Simulation summary

compound; space group; functional; result
Cu2HfTe2Se; C2/m; r2SCAN; "second-order elastic constant C11 90.8 GPa; second-order elastic constant C12 27.0 GPa; second-order elastic constant C13 23.2 GPa; second-order elastic constant C22 98.5 GPa; second-order elastic constant C23 27.1 GPa; second-order elastic constant C33 64.1 GPa"
Rh2O2F3; C2/c; r2SCAN; "second-order elastic constant C11 277 GPa; second-order elastic constant C12 97.1 GPa; second-order elastic constant C13 67.5 GPa; second-order elastic constant C22 207 GPa; second-order elastic constant C23 120 GPa; second-order elastic constant C33 195 GPa"
K2CoCr4O14·2H2O; P-1; r²SCAN+U; "second-order elastic constant C24 7.4 GPa; second-order elastic constant C25 -2.8 GPa; second-order elastic constant C26 -1.9 GPa; second-order elastic constant C34 -5.5 GPa; second-order elastic constant C35 2.6 GPa; second-order elastic constant C36 -4.5 GPa"
vanadium molybdenum boride (V3MoB4); Pmm2; r2SCAN; "second-order elastic constant C44 230 GPa; second-order elastic constant C55 221 GPa; second-order elastic constant C66 282 GPa"
C18H16N2; P-1; r²SCAN+rVV10; "second-order elastic constant C44 13.7 GPa; second-order elastic constant C55 17.0 GPa; second-order elastic constant C66 7.5 GPa; second-order elastic constant C14 5.8 GPa; second-order elastic constant C15 -9.3 GPa; second-order elastic constant C16 -3.4 GPa"
scandium iron antimonide (ScFe4Sb12); Im-3; r2SCAN; "second-order elastic constant C11 173 GPa; second-order elastic constant C12 24.8 GPa; second-order elastic constant C44 41.3 GPa"
yttrium platinum sulfide (Y4PtS2); Cmcm; r2SCAN; "second-order elastic constant C11 152 GPa; second-order elastic constant C12 66.2 GPa; second-order elastic constant C13 42.7 GPa; second-order elastic constant C22 122 GPa; second-order elastic constant C23 53.0 GPa; second-order elastic constant C33 144 GPa"
Y5Se5S2; C2/m; r²SCAN+rVV10; "second-order elastic constant C44 26.3 GPa; second-order elastic constant C55 35.4 GPa; second-order elastic constant C66 55.6 GPa; second-order elastic constant C15 -6.0 GPa; second-order elastic constant C25 -1.5 GPa; second-order elastic constant C35 -3.3 GPa"
yttrium carbide (YC); C2/m; r²SCAN+rVV10; second-order elastic constant C46 6.3 GPa
Ga2SeS2; Cc; r2SCAN; "second-order elastic constant C44 25.5 GPa; second-order elastic constant C55 22.9 GPa; second-order elastic constant C66 25.6 GPa; second-order elastic constant C15 -4.3 GPa; second-order elastic constant C25 0.5 GPa; second-order elastic constant C35 -6.3 GPa"
lutetium manganese silicide (LuMnSi); Pnma; r2SCAN; "second-order elastic constant C44 88.3 GPa; second-order elastic constant C55 51.2 GPa; second-order elastic constant C66 92.9 GPa"
Al2GeSe; I-42d; r2SCAN; "second-order elastic constant C11 92.9 GPa; second-order elastic constant C12 49.3 GPa; second-order elastic constant C13 45.5 GPa; second-order elastic constant C33 99.6 GPa; second-order elastic constant C44 45.2 GPa; second-order elastic constant C66 48.6 GPa"
rubidium gold sulfide (RbAuS); Cmcm; r²SCAN+rVV10; "second-order elastic constant C11 52.0 GPa; second-order elastic constant C12 3.3 GPa; second-order elastic constant C13 3.4 GPa; second-order elastic constant C22 49.7 GPa; second-order elastic constant C23 24.0 GPa; second-order elastic constant C33 30.4 GPa"
monoclinic FeAsO4; P21/c; r²SCAN+U; second-order elastic constant C46 -1.6 GPa
LiFeP2O7; P2_1; r²SCAN+U and HSE06; "second-order elastic constant C44 55.9 GPa; second-order elastic constant C55 41.4 GPa; second-order elastic constant C66 60.1 GPa; second-order elastic constant C15 -27.1 GPa; second-order elastic constant C25 -22.5 GPa; second-order elastic constant C35 -22.4 GPa"
EuBi2O4Br; P4/mmm; r2SCAN; "second-order elastic constant C11 165 GPa; second-order elastic constant C12 85.0 GPa; second-order elastic constant C13 31.7 GPa; second-order elastic constant C33 81.1 GPa; second-order elastic constant C44 24.8 GPa; second-order elastic constant C66 79.1 GPa"
SrCaLa2Ir intermetallic; P4/mmm; r2SCAN; "second-order elastic constant C11 85.6 GPa; second-order elastic constant C12 29.2 GPa; second-order elastic constant C13 18.4 GPa; second-order elastic constant C33 58.0 GPa; second-order elastic constant C44 15.6 GPa; second-order elastic constant C66 19.2 GPa"
strontium copper tin antimonide (Sr2Cu4SnSb3); P-4m2; r2SCAN; "second-order elastic constant C11 94.2 GPa; second-order elastic constant C12 52.7 GPa; second-order elastic constant C13 51.4 GPa; second-order elastic constant C33 103 GPa; second-order elastic constant C66 35.4 GPa"
γ-Cu2V2O7; -; r2SCAN; "second-order elastic constant C45 -2.6 GPa; second-order elastic constant C46 -2.3 GPa; second-order elastic constant C56 -2.7 GPa"
La2NiGeO6; P2_1/c; r²SCAN+U; "second-order elastic constant C44 79.4 GPa; second-order elastic constant C55 91.3 GPa; second-order elastic constant C66 78.8 GPa; second-order elastic constant C15 -1.4 GPa; second-order elastic constant C25 7.1 GPa; second-order elastic constant C35 -8.0 GPa"
CaPtZnAl2 intermetallic; I4mm; r2SCAN; "second-order elastic constant C11 109 GPa; second-order elastic constant C12 58.6 GPa; second-order elastic constant C13 70.4 GPa; second-order elastic constant C33 133 GPa; second-order elastic constant C44 40.4 GPa; second-order elastic constant C66 35.3 GPa"
YPd5Ga2 intermetallic; I4/mmm; r2SCAN; "second-order elastic constant C11 208 GPa; second-order elastic constant C12 113 GPa; second-order elastic constant C13 118 GPa; second-order elastic constant C33 203 GPa; second-order elastic constant C44 73.1 GPa; second-order elastic constant C66 62.1 GPa"
cobalt gallium germanide (Co2GaGe); P4/mmm; r2SCAN; "second-order elastic constant C11 270 GPa; second-order elastic constant C12 139 GPa; second-order elastic constant C13 138 GPa; second-order elastic constant C33 264 GPa; second-order elastic constant C44 46.2 GPa; second-order elastic constant C66 53.8 GPa"
Ba2RhAg intermetallic; P2_1/m; r2SCAN; second-order elastic constant C46 -0.5 GPa
magnesium iridium platinum boride (MgIrPtB); Amm2; r2SCAN; "second-order elastic constant C44 73.4 GPa; second-order elastic constant C55 81.4 GPa; second-order elastic constant C66 79.4 GPa"
palladium telluride (Pd5Te); C2/m; r2SCAN; "second-order elastic constant C11 241 GPa; second-order elastic constant C12 90.6 GPa; second-order elastic constant C13 129 GPa; second-order elastic constant C22 216 GPa; second-order elastic constant C23 138 GPa; second-order elastic constant C33 200 GPa"
La8CoAg2 intermetallic; C2/m; r2SCAN; "second-order elastic constant C11 42.3 GPa; second-order elastic constant C12 16.9 GPa; second-order elastic constant C13 22.9 GPa; second-order elastic constant C22 49.9 GPa; second-order elastic constant C23 25.7 GPa; second-order elastic constant C33 43.1 GPa"
silver bismuth scandium selenide (Ag2BiScSe4); P2/m; r2SCAN; "second-order elastic constant C11 75.7 GPa; second-order elastic constant C12 45.1 GPa; second-order elastic constant C13 52.8 GPa; second-order elastic constant C22 110 GPa; second-order elastic constant C23 49.9 GPa; second-order elastic constant C33 101 GPa"
Fe2Ni3Pd2 intermetallic; C2/m; r2SCAN; second-order elastic constant C46 -2.4 GPa
VFeRuGa intermetallic; F-43m; r2SCAN; "second-order elastic constant C11 338 GPa; second-order elastic constant C12 122 GPa; second-order elastic constant C44 127 GPa"
RbV3O6(SeO3)2; P63; r2SCAN; "second-order elastic constant C11 101 GPa; second-order elastic constant C12 51.1 GPa; second-order elastic constant C13 18.8 GPa; second-order elastic constant C33 41.5 GPa; second-order elastic constant C44 20.0 GPa"
Sr2PtZn intermetallic; P2_1/m; r2SCAN; "second-order elastic constant C11 55.1 GPa; second-order elastic constant C12 27.9 GPa; second-order elastic constant C13 22.2 GPa; second-order elastic constant C22 71.2 GPa; second-order elastic constant C23 27.1 GPa; second-order elastic constant C33 61.5 GPa"